Calculations on Al7P3As2Sb2 in R3m (using the Ga7P3As2Sb2 cell parameters) with HSE06 yield a calculated Eg^dir of 1.291 eV.
Calculations on Al2SrTe4 in Cccm with r2SCAN+D3(BJ)-ATM yield a calculated Eg^dir of 2.029 eV.